{"compound": "Sn3Hf2S10", "space_group": "P-3m1", "method": "rev-vdW-DF2", "conventional cell volume (15 atoms) [Å³]": 339.9, "volume per atom [Å³]": 22.66}
{"compound": "PuY3Ce2S6", "space_group": "C2/m", "method": "DFT (r2SCAN)", "conventional cell volume (24 atoms) [Å³]": 536.9, "volume per atom [Å³]": 22.37}
{"compound": "rock-salt ZrC", "space_group": "Fm-3m", "method": "DFT (PBE)", "conventional cell volume [Å³]": 104.6, "number of formula units Z": 4}
{"compound": "Th3Na", "space_group": "Pm-3m", "method": "PET-MAD-S 1.6 (machine-learned potential)", "conventional cell volume (Z = 1) [Å³]": 124.8}
{"compound": "Cu2Ba4O3S3", "space_group": "Cm", "method": "DFT (PBE)", "conventional cell volume (Z = 2) [Å³]": 534.9, "volume per atom [Å³]": 22.29}
{"compound": "AlGaMgSe4", "space_group": "I-4", "method": "r2SCAN+D4", "conventional cell volume (14 atoms) [Å³]": 352.7}
{"compound": "Zn2FeEr", "space_group": "P4/nmm", "method": "DFT (r2SCAN)", "conventional cell volume (8 atoms) [Å³]": 141.4, "volume per atom [Å³]": 17.68}
{"compound": "Sr23Ba6", "space_group": "Fm-3m", "method": "DFT (r2SCAN)", "conventional cell volume (116 atoms) [Å³]": 7226}
{"compound": "MoAlScO6", "space_group": "P321", "method": "r2SCAN+U", "conventional cell volume (Z = 3) [Å³]": 285.1}
{"compound": "CuGdO3", "space_group": "R-3c", "method": "DFT (r2SCAN)", "conventional cell volume (hexagonal axes, Z = 6) [Å³]": 325.2}
{"compound": "AlCo2Ir", "space_group": "P4/mmm", "method": "DFT (PBE)", "conventional cell volume (4 atoms) [Å³]": 49.08}
{"compound": "PdYP", "space_group": "P6_3/mmc", "method": "DFT (r2SCAN)", "conventional cell volume [Å³]": 112.7, "number of atoms in the cell": 6}
{"compound": "WVNbTi", "space_group": "F-43m", "method": "hybrid DFT (HSE06)", "conventional cell volume (Z = 4) [Å³]": 252.3}
{"compound": "TaScSbP", "space_group": "P-6m2", "method": "PET-MAD-S 1.6 (machine-learned potential)", "conventional cell volume (16 atoms) [Å³]": 321.5}
{"compound": "L12 Sn3La", "method": "hybrid DFT (HSE06)", "conventional cell volume (4 atoms) [Å³]": 109.6}
{"compound": "Fe2LaSi", "space_group": "P6_3/mmc", "method": "DFT (r2SCAN)", "conventional cell volume (8 atoms) [Å³]": 150.5}
{"compound": "Zn5Hg3S6Se2", "space_group": "P3m1", "method": "optPBE-vdW", "conventional cell volume [Å³]": 379.1, "number of formula units Z": 1, "volume per atom [Å³]": 23.70}
{"compound": "WMo7", "space_group": "Im-3m", "method": "DFT (PBE)", "conventional cell volume [Å³]": 252.6, "number of formula units Z": 2}
{"compound": "Pt3MnBa2Sb4", "space_group": "P-4m2", "method": "r2SCAN+rVV10", "conventional cell volume [Å³]": 242.9, "number of formula units Z": 1, "volume per atom [Å³]": 24.29}
{"compound": "Ni3W", "space_group": "I4/mmm", "method": "DFT (r2SCAN)", "conventional cell volume [Å³]": 92.70, "number of formula units Z": 2, "volume per atom [Å³]": 11.59}
{"compound": "AlGa2NAs2", "space_group": "Imm2", "method": "DFT (PBEsol)", "conventional cell volume [Å³]": 215.6, "number of atoms in the cell": 12, "volume per atom [Å³]": 17.97}
{"compound": "RuHf6Si2", "space_group": "P-62m", "method": "DFT (r2SCAN)", "conventional cell volume (Z = 1) [Å³]": 170.7}
{"compound": "HfTiVSe6", "space_group": "Cm", "method": "rVV10", "conventional cell volume (18 atoms) [Å³]": 415.9, "volume per atom [Å³]": 23.10}
{"compound": "TaHfNbC3", "space_group": "Imm2", "method": "hybrid DFT (HSE06)", "conventional cell volume [Å³]": 137.3, "number of formula units Z": 2}
{"compound": "SrCuO2", "space_group": "Cmcm", "method": "DFT (r2SCAN)", "conventional cell volume [Å³]": 215.7, "number of atoms in the cell": 16, "volume per atom [Å³]": 13.48}
{"compound": "YSeCl", "space_group": "Pmmn", "method": "DFT (LDA)", "conventional cell volume (Z = 2) [Å³]": 160.3}
{"compound": "NbTiS4", "space_group": "P-3m1", "method": "r2SCAN+rVV10", "conventional cell volume (Z = 1) [Å³]": 116.0}
{"compound": "Pb2Ru", "space_group": "I4/mcm", "method": "DFT (r2SCAN)", "conventional cell volume (12 atoms) [Å³]": 261.7, "volume per atom [Å³]": 21.81}
{"compound": "YTeF", "space_group": "P4/nmm", "method": "PET-MAD-S 1.6 (machine-learned potential)", "conventional cell volume (6 atoms) [Å³]": 124.6}
{"compound": "Fe2Rh2Ca2As3P", "space_group": "C2", "method": "DFT (r2SCAN)", "remark": "doubtful: it relaxed to a cell whose proportions differ from the given one's by over 8%", "conventional cell volume (20 atoms) [Å³]": 345.5}
{"compound": "Zr3TiSe4Te4", "space_group": "P3m1", "method": "PBE+D3(BJ)", "conventional cell volume [Å³]": 303.5, "number of atoms in the cell": 12}
{"compound": "sulvanite-type NbCu3S4", "space_group": "P-43m", "method": "DFT (PBE)", "conventional cell volume [Å³]": 170.1, "number of atoms in the cell": 8}